Computed values

Task: estimate the DFT (r2SCAN) result for Al1 C1 Ca1 Mg1 N1 (P3m1).
Answer: unit-cell volume (Z = 1) 65.05 Å³ and volume per atom 13.01 Å³

Task: estimate the PET-OMat-S (machine-learned potential) result for Ni1 Pd1 Si2 (P21).
Answer: unit cell volume (8 atoms) 104.1 Å³

Task: estimate the DFT-PBE result for Be1 Pb1 S1 Se1 (R3m) (remark: doubtful: it relaxed to a cell whose proportions differ from the given one's by over 8%).
Answer: unit-cell volume (hexagonal axes, 12 atoms) 343.1 Å³ and volume per atom 28.59 Å³

Task: estimate the rev-vdW-DF2 result for In1 P1 Pb3 Se3 (R3m).
Answer: conventional cell volume (hexagonal axes) 694.3 Å³ and number of atoms in the cell 24

Task: estimate the hybrid DFT (HSE06) result for InSb2O4Br (P4/mmm).
Answer: volume of the unit cell (8 atoms) 125.7 Å³

Task: estimate the r2SCAN+rVV10 result for Cl6 K1 Na1 Rh1 (P312).
Answer: unit cell volume 245.9 Å³ and number of formula units Z 1

Q: What does DFT-PBEsol give for Co3 Fe7 (P3m1) (remark: doubtful: it relaxed to a cell whose proportions differ from the given one's by over 8%)?
A: The unit cell volume is 99.59 Å³, the number of formula units Z is 1 and the volume per atom is 9.959 Å³.

Q: What does DFT (r2SCAN) give for Nb1 W1 (Fd-3m)?
A: The cell volume is 267.8 Å³, the number of formula units Z is 8 and the volume per atom is 16.74 Å³.

Q: What does DFT-PBEsol give for SnGeSi3 (R3m)?
A: The unit cell volume (hexagonal axes) is 695.4 Å³ and the number of formula units Z is 6.

Task: estimate the DFT (r2SCAN) result for Mo3 Tc1 (Fm-3m).
Answer: conventional cell volume (16 atoms) 245.0 Å³ and volume per atom 15.31 Å³

Q: What does DFT (r2SCAN) give for MgSnO3 (R32)?
A: The unit cell volume (hexagonal axes) is 336.4 Å³ and the number of formula units Z is 6.

Q: What does DFT-PBEsol give for Ba2 Be1 N2 (I4/mmm)?
A: The unit-cell volume is 197.8 Å³, the number of atoms in the cell is 10 and the volume per atom is 19.78 Å³.

Task: estimate the DFT (r2SCAN) result for MnP-type palladium monosilicide (Pnma).
Answer: volume of the conventional unit cell (8 atoms) 118.1 Å³

Task: estimate the PBE+D3(BJ) result for O6 Pb1 Sn2 Sr1 (Pmm2).
Answer: unit cell volume 140.4 Å³ and number of atoms in the cell 10

Q: What does DFT-PBEsol give for Hg1 Mg5 S1 Se5 (R3)?
A: The unit cell volume (hexagonal axes) is 933.3 Å³ and the number of formula units Z is 3.

Q: What does DFT (r2SCAN) give for Hf1 Mo1 N4 W2 (Pm)?
A: The volume of the conventional unit cell (16 atoms) is 168.2 Å³ and the volume per atom is 10.52 Å³.

Task: estimate the PET-MAD-S 1.6 (machine-learned potential) result for ZrNbW4Cr2N4 (I4mm).
Answer: unit cell volume (24 atoms) 282.2 Å³ and volume per atom 11.76 Å³

Task: estimate the MACE-MPA-0 (machine-learned potential) result for ordered NiSi0.25Ge0.75 (Pm).
Answer: cell volume (8 atoms) 106.3 Å³

Task: estimate the DFT (r2SCAN) result for C2 Fe17 Tb2 (C2/m).
Answer: volume of the unit cell 539.7 Å³ and number of formula units Z 2

Task: estimate the DFT-PBEsol result for As4 La1 Pd4 Sr1 (C2/m).
Answer: volume of the conventional unit cell 384.2 Å³ and number of formula units Z 2

Task: estimate the DFT (r2SCAN) result for Au1 Ni1 Ta1 Ti1 (P4mm).
Answer: cell volume (4 atoms) 61.70 Å³ and volume per atom 15.42 Å³

Task: estimate the DFT (r2SCAN) result for Ac1 Hf2 Li1 N4 (Cmcm).
Answer: cell volume V 408.0 Å³ and number of formula units Z 4

Task: estimate the DFT (r2SCAN) result for WMo2 (Cmmm).
Answer: cell volume V (12 atoms) 188.6 Å³

Q: What does PET-MAD-S 1.6 (machine-learned potential) give for ordered In0.4Ga0.6Sb0.2As0.8 (R3m)?
A: The unit cell volume (hexagonal axes, 30 atoms) is 787.7 Å³.